Simulation summary

Task: estimate the r2SCAN+rVV10 result for orthorhombic AsPS3 in Ima2, #46.
Answer: nearest neighbours (P–S) 1.93 Å and nearest neighbours (As–S) 2.30 Å

Q: What does r2SCAN+D3(BJ) give for Au(Zn) (site 2 of 2) in rhombohedral ScZn2BiO6 in R3, #146 (1/8 substitution) (remark: doubtful: it includes the strain energy of another functional's geometry)?
A: The substitution energy is 5.15 eV.

Task: estimate the r2SCAN+rVV10 with HSE06 band edges result for F(Se) in monoclinic Cu2CdGeTeSe3 in Cm, #8 (Wyck. 2a, frac. coords. 0.89 0 0.75, most defect-favoring growth limit).
Answer: formation energy with Fermi level in mid gap 1.45 eV

Q: What does r2SCAN+U give for monoclinic Ag2NiPdO4 in P2/m, #10?
A: The nearest neighbours (Pd–O) is 2.01 Å, the nearest neighbours (Ni–O) is 2.05 Å and the nearest neighbours (Ag–O) is 2.07 Å.

Q: What does r2SCAN+U give for rhombohedral LiMn3(HSeO3)6(SeO3)2 in R-3, #148 (at T = 300 K)?
A: The cubic forces at classical thermal displacements percent of harmonic is 17.

Q: What does r2SCAN give for orthorhombic V4SiC2 in Cmcm, #63?
A: The London penetration depth without defects in r2SCAN, with any correction for spin-orbit coupling is 89 nm, the coherence length without defects is 812 nm, the product of λ and the phonons' mean square energy in r2SCAN, with any correction for spin-orbit coupling is 570 meV² and the logarithmic mean energy of the phonons that couple in r2SCAN, with any correction for spin-orbit coupling is 30.0 meV.

Q: What does r2SCAN give for orthorhombic ordered W0.75Mo0.25O3 in Pmm2, #25 (biaxially strained by +0.5% in the (010) plane)?
A: The lattice constant a is 5.337 Å, the lattice constant b is 10.58 Å, the lattice constant c is 3.999 Å, the density is 6.171 g/cm³, the mean distance to the nearest neighbour is 1.820 Å and the shortest distance from Mo to its first shell of neighbours is 1.708 Å.

Task: estimate the r2SCAN+U result for monoclinic Pr2CoPtO6 in P21/c, #14.
Answer: distance to the next valence band of its spin 0.00 eV